Ti₆Ba₂O₁₁N₂ (space group No. 8), p-type carriers by r²SCAN+SOC -> Seebeck coefficient S at T = 600 K and doping concentration 1e+18 cm⁻³ 734 μV K⁻¹, Seebeck coefficient S at T = 600 K and doping concentration 1e+19 cm⁻³ 536 μV K⁻¹, Seebeck coefficient S at T = 600 K and doping concentration 1e+20 cm⁻³ 336 μV K⁻¹, Seebeck coefficient S at T = 600 K and doping concentration 1e+21 cm⁻³ 130 μV K⁻¹
Ba₈Sb₄O₁₇ (space group No. 8) by HSE06 -> calculated lowest direct bandgap 3.28 eV
Pb2(BO3)Br (space group P321), Br vacancy by r²SCAN with HSE06 band edges -> (+1/0) charge transition level above the VBM 3.41 eV, (+1/0) charge transition level below the CBM 0.88 eV, (0/−1) charge transition level above the VBM 3.71 eV, (0/−1) charge transition level below the CBM 0.57 eV
Cr₃S₄ (space group No. 141), double counting: fixed, bands: pbesol, kelvin: 600 by PBEsol+DMFT at 600 K with a fixed double counting -> magnetic-ion character at the poorer band edge in DMFT, set to 0 if gapless or if a wide band determines the gap 0.00 %, DMFT average long-lived local moment per Cr atom 3.37 μB
NaPdTl2F6 (space group I4/mmm) by PBEsol -> atomic volume 16 A^3/atom
SnGa₆La₂ (space group No. 164) by r2SCAN -> real part of the dielectric constant at a wavelength of 633 nm -11, imaginary permittivity ε″ at 633 nm 29
C15 Ni₂Pu by optB86b-vdW -> density of states N(E) averaged over approximately E_F ± 0.2 eV 2.252 states/eV per atom, spin polarization around the Fermi energy 81.12 %, maximum spin magnetic moment on a single atom 4.878 μB
C₁₁H₇Cl₃N₂O (space group No. 2) by r²SCAN+rVV10 shifted to the HSE06 gap -> n (λ = 589 nm, E at 41° to c) 1.54, refractive index n at 40° from [010] (λ = 589 nm) 1.96, refractive index at 589 nm for light polarized at 41° to a 2.01